Crystal, Space group, Functional, Optical refractive index, Refractive index anisotropy (Δn), lab value
cubic cesium aluminate, No. 227, "r2SCAN, of the electrons alone, at long wavelengths", 1.754, 0.000, -
HfTi2S6, P21/m, "r2SCAN, of the electrons alone, at long wavelengths", 3.324, 1.443, -
orthorhombic NaBeTaO4, No. 62, "PBEsol, of the electrons alone, at long wavelengths", 1.921, 0.352, -
orthorhombic calcium scandate, No. 62, "r2SCAN, of the electrons alone, at long wavelengths", 2.053, 0.074, -
tetragonal CsLuGaF7, No. 99, "r2SCAN, of the electrons alone, at long wavelengths", 1.456, 0.011, -
wurtzite magnesium sulfide, No. 186, "r2SCAN, of the electrons alone, at long wavelengths", 1.938, 0.023, "MgS (Fm-3m): refractive index = 2.271 (at 589 nm, 298 K)"
cubic CsKLiGaF6, No. 216, "r2SCAN, of the electrons alone, at long wavelengths", 1.491, 0.000, -
monoclinic BiCdO2Cl, No. 11, "HSE06, of the electrons alone, at long wavelengths", 2.010, 0.121, -
Na2Li4Br3Cl3, P3m1, "r2SCAN, of the electrons alone, at long wavelengths", 1.590, 0.002, -
rhombohedral Ba4SnW2O12, No. 166, "PBEsol, of the electrons alone, at long wavelengths", 2.192, 0.093, -
monoclinic UGeV2O10, No. 15, "r2SCAN, of the electrons alone, at long wavelengths", 2.301, 0.253, -
tetragonal Hg2BeSnS4, No. 121, "r2SCAN, of the electrons alone, at long wavelengths", 2.897, 0.331, -
monoclinic Ca2MgGaN3, No. 8, "r2SCAN, of the electrons alone, at long wavelengths", 2.379, 0.170, -
monoclinic BeB2O4, No. 9, "HSE06, of the electrons alone, at long wavelengths", 1.699, 0.006, -
tetragonal Bi2(CO3)2(SO4), No. 113, "r2SCAN, of the electrons alone, at long wavelengths", 1.733, 0.247, -
triclinic WMo2Te2O15, No. 1, "HSE06, of the electrons alone, at long wavelengths", 2.284, 0.075, -
FeZrSe, F-43m, "r2SCAN, of the electrons alone", 4.422, 0.000, -
orthorhombic BaCl2, Pnma, "r2SCAN, of the electrons alone, at long wavelengths", 1.749, 0.011, refractive index = 1.736 (α)
monoclinic Cs3InF6, No. 14, "r2SCAN, of the electrons alone, at long wavelengths", 1.481, 0.003, -
Li2Pb2Te3, P-3m1, "r2SCAN, of the electrons alone, at long wavelengths", 3.395, 0.280, -
monoclinic YTiNbO6, No. 11, "r2SCAN, of the electrons alone, at long wavelengths", 2.312, 0.190, -
orthorhombic CsLiHfSe3, No. 63, "r2SCAN, of the electrons alone, at long wavelengths", 2.475, 0.593, -
hexagonal cesium tetrafluoroaluminate, No. 189, "r2SCAN, of the electrons alone, at long wavelengths", 1.443, 0.023, -
orthorhombic TlCuHfS3, No. 63, "r2SCAN, of the electrons alone, at long wavelengths", 2.960, 0.382, -